{"formula": "AsCHfTi", "sg": "P-3m1, trigonal", "xc": "r²SCAN", "K_0 [GPa]": 179}
{"formula": "HgSSi", "sg": "P3m1, trigonal", "xc": "r²SCAN+rVV10", "K_0 [GPa]": 27}
{"formula": "FeSbZr", "sg": "F-43m, cubic", "xc": "r²SCAN", "K_0 [GPa]": 115}
{"formula": "Sr6Sn2ON", "sg": "Fm-3m", "xc": "r²SCAN+rVV10", "K_0 [GPa]": 49}
{"formula": "Y5Ge2Sb2", "sg": "Cmce", "xc": "r²SCAN+rVV10", "K_0 [GPa]": 69}
{"formula": "Pd9Ta2Zn", "sg": "P4/mmm, tetragonal", "xc": "r²SCAN", "K_0 [GPa]": 202}
{"formula": "Al5LaY4", "sg": "P4/mmm, tetragonal", "xc": "PBEsol", "K_0 [GPa]": 65}
{"formula": "PbGe5", "sg": "P-4m2", "xc": "HSE06", "K_0 [GPa]": 59}
{"formula": "IrLa5S4", "sg": "I4/mmm, tetragonal", "xc": "r²SCAN", "K_0 [GPa]": 80}
{"formula": "PPd3Sr", "sg": "P4/nmm, tetragonal", "xc": "r²SCAN", "K_0 [GPa]": 108}
{"formula": "AuMoV2", "sg": "P4/mmm, tetragonal", "xc": "r²SCAN", "K_0 [GPa]": 186}
{"formula": "LaYNi2P2", "sg": "P-3m1", "xc": "r²SCAN", "K_0 [GPa]": 123}
{"formula": "GeSb3Zr5", "sg": "P63/mcm, hexagonal", "xc": "r²SCAN", "K_0 [GPa]": 121}
{"formula": "CaHf2Rh3", "sg": "P4/mmm, tetragonal", "xc": "r²SCAN", "K_0 [GPa]": 121}
{"formula": "Cd2Cu2GeSi", "sg": "P-6m2, hexagonal", "xc": "r²SCAN", "remark": "doubtful: it relaxed to a cell whose proportions differ from the given one's by over 8%", "K_0 [GPa]": 75}
{"formula": "Ag3Mg2Zr", "sg": "P4/mmm, tetragonal", "xc": "r²SCAN", "K_0 [GPa]": 82}